crystal; symmetry; theory; result
C₁₅H₉NO₆; P-1; r2SCAN+rVV10 shifted to the HSE06 gap; "calculated onset above band gap 0.03 eV; onset of direct absorption at 10 per μm 2.76 eV; direct absorption at 589 nm 0.00 per μm; efficiency of an ideal solar cell 0.5 μm thick by direct absorption 10.5 %"
Cs2LiPa2Se6; C2/m; r2SCAN+rVV10 shifted to the HSE06 gap; "calculated onset above band gap 0.04 eV; onset of direct absorption at 10 per μm 1.07 eV; direct absorption at 589 nm 0.53 per μm; efficiency of an ideal solar cell 0.5 μm thick by direct absorption 23.0 %"
Cs₃OsO₅; Cmcm; r2SCAN shifted to the HSE06 gap; "calculated onset above band gap 0.16 eV; onset of direct absorption at 10 per μm 2.35 eV; direct absorption at 589 nm 0.00 per μm; efficiency of an ideal solar cell 0.5 μm thick by direct absorption 12.7 %"
Ag₂As₃; C2/m; r2SCAN shifted to the HSE06 gap; "calculated onset above band gap 0.41 eV; onset of direct absorption at 10 per μm 1.73 eV; direct absorption at 589 nm 20 per μm; efficiency of an ideal solar cell 0.5 μm thick by direct absorption 18.1 %"
Sc₂CrHfS₆; R3; r2SCAN shifted to the HSE06 gap; "calculated onset above band gap 0.03 eV; onset of direct absorption at 10 per μm 1.58 eV; direct absorption at 589 nm 17 per μm; efficiency of an ideal solar cell 0.5 μm thick by direct absorption 30.5 %"
CsK₂Ag₃Bi₂; R-3m; r2SCAN shifted to the HSE06 gap + SOC; "calculated onset above band gap 0.11 eV; onset of direct absorption at 10 per μm 1.81 eV; direct absorption at 589 nm 26 per μm; efficiency of an ideal solar cell 0.5 μm thick by direct absorption 28.9 %"
Rb₃As₂Br₆Cl₃; P-3m1; r2SCAN+rVV10 shifted to the HSE06 gap; "calculated onset above band gap 0.06 eV; onset of direct absorption at 10 per μm 3.03 eV; direct absorption at 589 nm 0.00 per μm; efficiency of an ideal solar cell 0.5 μm thick by direct absorption 8.9 %"
Na₂AmAtO₆; R-3; r2SCAN shifted to the HSE06 gap; "calculated onset above band gap 0.33 eV; onset of direct absorption at 10 per μm 1.93 eV; direct absorption at 589 nm 40 per μm; efficiency of an ideal solar cell 0.5 μm thick by direct absorption 21.7 %"
Cs₂Bi₂PaS₆; C2/m; r2SCAN+rVV10 shifted to the HSE06 gap; "calculated onset above band gap 0.19 eV; onset of direct absorption at 10 per μm 4.41 eV; direct absorption at 589 nm 0.017 per μm; efficiency of an ideal solar cell 0.5 μm thick by direct absorption 12.3 %"
Al4VO7; Cmcm; r2SCAN+U shifted to the HSE06 gap; "calculated onset above band gap 0.92 eV; onset of direct absorption at 10 per μm 6.74 eV; direct absorption at 589 nm 0.00 per μm; efficiency of an ideal solar cell 0.5 μm thick by direct absorption 2.7 %"
CsZnF₄; C2/c; r2SCAN shifted to the HSE06 gap; "calculated onset above band gap 0.02 eV; onset of direct absorption at 10 per μm 1.94 eV; efficiency of an ideal solar cell 0.5 μm thick by direct absorption 25.3 %"
Ba4Ir3NbO12; R-3m; r2SCAN shifted to the HSE06 gap; "calculated onset above band gap 0.47 eV; onset of direct absorption at 10 per μm 1.97 eV; efficiency of an ideal solar cell 0.5 μm thick by direct absorption 18.8 %"
AgRhSe2; C2/m; r2SCAN shifted to the HSE06 gap; "calculated onset above band gap 0.48 eV; onset of direct absorption at 10 per μm 1.41 eV; direct absorption at 589 nm 45 per μm; efficiency of an ideal solar cell 0.5 μm thick by direct absorption 16.6 %"
Zn₅TeSe₄; R3m; r2SCAN shifted to the HSE06 gap; "calculated onset above band gap 0.76 eV; onset of direct absorption at 10 per μm 3.55 eV; direct absorption at 589 nm 0.52 per μm; efficiency of an ideal solar cell 0.5 μm thick by direct absorption 17.4 %"
AgPtF₆; C2/c; r2SCAN shifted to the HSE06 gap; "calculated onset above band gap 0.06 eV; onset of direct absorption at 10 per μm 1.72 eV; efficiency of an ideal solar cell 0.5 μm thick by direct absorption 28.7 %"
La₃PdO₆; R-3; r2SCAN shifted to the HSE06 gap; "calculated onset above band gap 0.00 eV; onset of direct absorption at 10 per μm 2.76 eV; direct absorption at 589 nm 0.00 per μm; efficiency of an ideal solar cell 0.5 μm thick by direct absorption 4.4 %"
CsAuPSeS₂; C2/m; r2SCAN+rVV10 shifted to the HSE06 gap; "calculated onset above band gap 0.46 eV; onset of direct absorption at 10 per μm 3.62 eV; direct absorption at 589 nm 0.00 per μm; efficiency of an ideal solar cell 0.5 μm thick by direct absorption 5.8 %"
SrCuH₃; Cmc2₁; r2SCAN shifted to the HSE06 gap; "calculated onset above band gap 0.57 eV; onset of direct absorption at 10 per μm 3.16 eV; direct absorption at 589 nm 0.040 per μm; efficiency of an ideal solar cell 0.5 μm thick by direct absorption 10.1 %"
C₁₁H₉N₅O₆; P-1; r2SCAN+rVV10 shifted to the HSE06 gap; "calculated onset above band gap 0.02 eV; onset of direct absorption at 10 per μm 3.28 eV; direct absorption at 589 nm 0.00 per μm; efficiency of an ideal solar cell 0.5 μm thick by direct absorption 7.8 %"
MgV4O8F4; P1; r2SCAN+U shifted to the HSE06 gap; "calculated onset above band gap 0.04 eV; onset of direct absorption at 10 per μm 4.01 eV; direct absorption at 589 nm 0.00 per μm; efficiency of an ideal solar cell 0.5 μm thick by direct absorption 9.8 %"
CsNaPdBi₂; Cmcm; r2SCAN+rVV10 shifted to the HSE06 gap; "calculated onset above band gap 0.41 eV; onset of direct absorption at 10 per μm 1.24 eV; direct absorption at 589 nm 48 per μm; efficiency of an ideal solar cell 0.5 μm thick by direct absorption 16.7 %"
Cs₂BaPb₂S₄; C2/m; r2SCAN+rVV10 shifted to the HSE06 gap; "calculated onset above band gap 0.22 eV; onset of direct absorption at 10 per μm 3.07 eV; direct absorption at 589 nm 0.82 per μm; efficiency of an ideal solar cell 0.5 μm thick by direct absorption 17.8 %"
Sr₅Ca₃Mn₇TiO₂₄; Cm; r2SCAN+U shifted to the HSE06 gap; "calculated onset above band gap 0.33 eV; onset of direct absorption at 10 per μm 2.54 eV; direct absorption at 589 nm 0.0089 per μm; efficiency of an ideal solar cell 0.5 μm thick by direct absorption 13.7 %"
KZnPuSe3; Cmcm; r2SCAN+rVV10 shifted to the HSE06 gap; "calculated onset above band gap 0.58 eV; onset of direct absorption at 10 per μm 2.74 eV; direct absorption at 589 nm 0.00 per μm; efficiency of an ideal solar cell 0.5 μm thick by direct absorption 10.1 %"